Compound & Space group & Theory & Remark & Result \\
\hline
Ti4MoWAl6 & C2/m & HISS & - & unit cell volume 371.9 Å³; number of formula units Z 2 \\
V4ReMo3 & No. 69 & HISS & - & cell volume V 448.1 Å³; number of formula units Z 4 \\
CaYSn2 & No. 123 & r²SCAN-L & - & conventional cell volume (4 atoms) 108.8 Å³; volume per atom 27.20 Å³ \\
TiMoS4 & No. 187 & GFN1-xTB (tight binding) & doubtful: it relaxed to a cell whose proportions differ from the given one's by over 8% & unit cell volume (Z = 1) 105.7 Å³ \\
Hf2ZrTiO8 & P-4m2 & MACE-MPA-0 (machine-learned potential) & - & unit cell volume (12 atoms) 133.7 Å³ \\
Cu3Au-type NbIr3 & - & PET-OMat-S (machine-learned potential) & - & cell volume V (4 atoms) 60.65 Å³ \\
Tm2Cr2O7 & P21 & r²SCAN+U & - & unit-cell volume 557.0 Å³; number of formula units Z 4 \\
MgPd2Sn & No. 225 & r2SCAN meta-GGA & - & unit cell volume (16 atoms) 267.0 Å³; volume per atom 16.69 Å³ \\
Au2Ge3 & No. 194 & r2SCAN meta-GGA & - & unit-cell volume 200.0 Å³; number of formula units Z 2; volume per atom 20.00 Å³ \\
ZrHfPd2Si4 & No. 6 & DFT (PBEsol) & - & unit-cell volume (8 atoms) 127.0 Å³; volume per atom 15.87 Å³ \\
Co3PdGeSi3 & No. 6 & DFT (PBEsol) & - & volume of the conventional unit cell (Z = 1) 99.87 Å³; volume per atom 12.48 Å³ \\
Cd4P2Se & No. 187 & r2SCAN meta-GGA & - & conventional cell volume 194.6 Å³; number of atoms in the cell 7 \\
Ti2Co3NiSiGe3 & No. 1 & PET-OMat-S (machine-learned potential) & - & cell volume V (Z = 1) 137.7 Å³ \\
LiCaP & No. 62 & HSE06 hybrid DFT & - & volume of the unit cell (Z = 4) 227.8 Å³ \\
MgCdZn2O4 & No. 38 & PBEsol+U & - & unit cell volume 216.0 Å³; number of atoms in the cell 16 \\
CsRb2K2Br5 & No. 71 & r²SCAN+rVV10 & - & cell volume 790.2 Å³; number of formula units Z 2 \\
Pd2Cd5Ag & No. 65 & vdW-DF3-opt1 & - & unit cell volume 284.9 Å³; number of formula units Z 2 \\
TaRuO4 & Cmmm & DFT (PBEsol) & - & cell volume (Z = 2) 132.6 Å³ \\
Pb3Se2Cl2 & No. 12 & r²SCAN+rVV10 & - & conventional cell volume (14 atoms) 426.4 Å³ \\
Ba2MgIrO6 & No. 164 & r2SCAN meta-GGA & - & cell volume (Z = 3) 405.9 Å³; volume per atom 13.53 Å³ \\
PdO2 & Pa-3 & r²SCAN+rVV10 & - & unit-cell volume (12 atoms) 115.9 Å³ \\
Pd2AuBi & Fm-3m & r²SCAN+SOC & - & unit cell volume 291.0 Å³; number of atoms in the cell 16; volume per atom 18.19 Å³ \\
Pt2PdCu3 & No. 123 & HISS & - & volume of the unit cell (Z = 1) 81.22 Å³ \\
SbB3N3F3 & No. 4 & r²SCAN+rVV10 & - & conventional cell volume (20 atoms) 247.8 Å³ \\
BiSb3Se3Te3 & No. 160 & DFT-LDA & - & unit cell volume (hexagonal axes) 865.7 Å³; number of atoms in the cell 30; volume per atom 28.86 Å³ \\
Sc3ZnC & No. 221 & SevenNet-0 (machine-learned potential) & - & volume of the unit cell 91.03 Å³; number of formula units Z 1 \\
Al6P5Sb & No. 5 & MACE-MPA-0+D3(BJ) (machine-learned potential) & - & cell volume (Z = 2) 512.3 Å³; volume per atom 21.34 Å³ \\
α-TeO2 & - & optB86b-vdW & - & conventional cell volume 176.2 Å³; number of atoms in the cell 12 \\
Be4S3O & No. 38 & r2SCAN meta-GGA & - & volume of the conventional unit cell (Z = 2) 205.6 Å³ \\
MgYAu2 & No. 123 & HSEsol & - & cell volume 80.00 Å³; number of formula units Z 1 \\
theta-Fe4Al13 & No. 12 & r2SCAN meta-GGA & - & volume of the conventional unit cell 1437 Å³; number of formula units Z 6; volume per atom 14.09 Å³ \\
cubic perovskite BaIrO3 & - & r²SCAN+D3 & - & unit cell volume (Z = 1) 64.70 Å³ \\